crystal; symmetry; system; method; remark; result; measured
Rb2TiSeS2; P-1, #2; -; r2SCAN+rVV10; -; splitting of the top two valence bands 0.04 eV; -
Ta(110)/Sb2Te(0001) junction; -; -; r2SCAN+rVV10; -; "ideal work of separation (W_sep) 2.65 J m⁻²; closest atomic contact across the interface 2.72 Å; V_CPD 0.468 eV"; -
Sc4CNS2; P2/m, #10; -; DFT-r2SCAN; -; "stiffness coefficient c44 109 GPa; stiffness coefficient c55 108 GPa; stiffness coefficient c66 99.6 GPa; stiffness coefficient c15 -10.9 GPa; stiffness coefficient c25 10.4 GPa; stiffness coefficient c35 0.4 GPa"; -
Ca2B6O11; P2_1/c, #14; -; DFT-HSE06; -; computed bandgap 7.5 eV; -
AlAs; -; complex formed by an oxygen-on-arsenic substitution and a missing arsenic atom; DFT-HSE06; "the host may rearrange around O_As–v_As(+2); the host may rearrange around O_As–v_As(+1); O_As–v_As can rearrange into a lower defect"; "(+/2+) level relative to the valence band maximum 0.75 eV; (+/2+) level's depth below the conduction band minimum 1.34 eV"; -
amorphous HfO2 on Ge; -; -; r2SCAN with hybrid band edges, after melting in r2SCAN; this method failed its lab check; "ΔEc (HfO2 relative to Ge) 2.605 eV; ΔEv (hole barrier) 3.009 eV"; the interface of Ge with HfO2: conduction band offset 2.2 eV (HfO2's edge is the higher, MBE film on nitridated Ge, internal photoemission), valence band offset 3 eV (Ge's edge is the higher, MOCVD film, internal photoemission)
Sr2Pd; Pnma; -; DFT-r2SCAN; -; "product λ⟨ω²⟩ of EPC constant and mean square phonon frequency in r2SCAN, with any SOC correction 13 meV²; logarithmic moment ω_log of the Eliashberg spectral function at the r2SCAN level, after any spin-orbit correction 5.2 meV"; -
Hf4GaPN2; P-6m2, #187; -; DFT-r2SCAN; -; "unscreened free-electron (Drude) plasma energy 3.41 eV; smallest principal value of unscreened ħω_p 2.83 eV; lowest volume plasmon energy Ep 17.71 eV; total solar absorptance of an opaque surface 43 %; T_lum (film thickness 10 nm) 23 %; spectral extent of optical hyperbolicity 0.00 eV"; -
La3Au8Al3; C2/m, #12; -; DFT-r2SCAN; -; "absorption cross section per particle volume (C_abs/V) for a small sphere immersed in water, 400 to 700 nm 22 μm²/μm³; absorption cross section per particle volume (C_abs/V) for a small sphere immersed in water, 700 to 1350 nm 5.2 μm²/μm³"; -
Ag2CdSiS4; Pmn2_1, #31; +2.4% biaxial strain in the (010) plane, other dimensions held; DFT-r2SCAN; -; "minimum optical phonon frequency ω_min at the Γ point (imaginary modes negative) 34.61 cm^-1; average high-frequency dielectric constant 5.699; orientationally averaged refractive index in the long-wavelength limit 2.387"; -
EuC2; C2/c, #15; -; DFT-r2SCAN; -; largest sphere-integrated spin magnetic moment 6.58 μB; -
Ca2Pt3ZnGa4; P-4m2, #115; -; DFT-r2SCAN; metallic, and in good metals electrons carry most of the heat; "B/G 4.20; longitudinal sound velocity 3.87 km/s; S-wave velocity VS 1.64 km/s; average acoustic velocity 1.86 km/s; TD 208 K; κ_min 0.56 W m⁻¹ K⁻¹"; -
RbNaNp2Br8; P-1; -; r2SCAN+rVV10; -; "magnitude of ms(Np) with SOC 3.61 μB; net spin magnetic moment including spin–orbit interaction 7.76 μB per formula unit"; -
spinel CuCr2Te4; -; spins parallel; DFT-HSE06; -; computed bandgap 0.0 eV; -
ZnMnZrS4; Imma, #74; -; DFT-r2SCAN; -; incompressibility 76 GPa; -
Mg2GaBi; P4/mmm, #123; -; DFT-r2SCAN; -; "Ga 4s PDOS per atom integrated over occupied states 1.8; occupied Ga 4s band centre relative to EF -5.67 eV; Ga 4p PDOS per atom integrated over occupied states 2.6; occupied Ga 4p band centre relative to EF -2.98 eV; Bi 6s PDOS per atom integrated over occupied states 1.9; occupied Bi 6s band centre relative to EF -11.33 eV"; -
Hf2ZrS4Se2; Cm; sheet, 1 layer; PET-OMat-S+D3(BJ) (machine-learned potential); -; cleavage energy 0.4 J m⁻²; -
half-Heusler GdPtBi; -; -; r2SCAN+rVV10; -; "lightness in the CIE L*a*b* color space 76; redness (a*) -5; b* value 5; C* 7"; -
ScRu2Al10; Cmcm, #63; -; DFT-r2SCAN; -; "Re(ε) at 633 nm 4.7; imaginary part of the relative permittivity at 633 nm 30"; -
Mg2ZrSnO6; R3, #146; -; r2SCAN shifted to the HSE06 gap; -; "n(E ⊥ c) at 589 nm 1.94; refractive index nc at 589 nm 1.90"; -
CaY2Au4Al; R-3m, #166; -; DFT-r2SCAN; -; computed bandgap 0.0 eV; -
BaCuSF; P4/nmm, #129; promethium-on-copper substitution; r2SCAN with HSE06 band edges; further charges may be stable; photoluminescence linewidth at 300 K for recombination of a valence-band hole with the defect in charge state +1 0.35 eV; -
alpha-Sr2Cu(BO3)2; -; -; r2SCAN+U; -; "highest Γ-point phonon frequency without LO–TO splitting 1321 cm^-1; strongest IR peak intensity normalized to the sum of all IR intensities 30 %; IIR of the most intense line 2179 km/mol per formula unit; total IR intensity per unit volume 53.13 km/mol per Å³"; -
Ni2SiO4 spinel; -; nitrogen-on-oxygen substitution, 1 in 16; r2SCANh; doubtful: the run may have ended in a false, metastable or unconverged electronic or spin state; "computed widest gap in the density of states around EF 2.116 eV; computed occupied-unoccupied gap 0.000 eV"; -
Ca2FeO4; Cmce, #64; -; DFT-r2SCAN; -; incompressibility 136 GPa; -
C5H10BrN3O; P-1, #2; -; r2SCAN+rVV10; -; "stiffness coefficient c11 29.0 GPa; stiffness coefficient c12 5.7 GPa; stiffness coefficient c13 17.1 GPa; stiffness coefficient c22 20.0 GPa; stiffness coefficient c23 5.4 GPa; stiffness coefficient c33 24.3 GPa"; -
ZrTiBr8; P2; on the lattice of HfZrBr8; HSE06+BSE; -; "exciton binding energy (lowest direct state) 1.822 eV; excitation energy of the lowest-lying bright excitonic state 2.093 eV"; -
La2PdCu4Ga3; P-4m2, #115; -; DFT-r2SCAN; metallic, and in good metals electrons carry most of the heat; "B/G 4.98; longitudinal sound velocity 3.98 km/s; S-wave velocity VS 1.59 km/s; average acoustic velocity 1.80 km/s; TD 203 K; κ_min 0.57 W m⁻¹ K⁻¹"; -
ScZnCoGa; F-43m, #216; -; SevenNet-0 (machine-learned potential); -; volume 15 Å3/atom; -
GaTeCl; Pnnm, #58; -; r2SCAN+rVV10; -; "relative change in cell parameter a (%) for a relative volume change of 1% 0.25; Δb/b (%) per 1% ΔV/V 0.60; Δc/c (%) per 1% ΔV/V 0.15"; -
Zr2Ta2Mn3; P6/mmm, #191; double counting: fixed, kelvin: 600; r2SCAN+DMFT at 600 K with a fixed double counting, paramagnetic; -; gap in the paramagnetic DMFT spectral function 0.0 eV; -
SrYAgSe3; Cmcm, #63; -; PET-MAD-S 1.6+D3(BJ) (machine-learned potential); -; "modulus of rigidity (Hill average) 16.82 GPa; polycrystalline Young's modulus (Hill) 45.32 GPa; VRH Poisson's ratio 0.347; aggregate compressional wave velocity VP 3.544 km/s; polycrystalline transverse sound velocity 1.716 km/s; elastic-constant Debye temperature TD 195.7 K"; -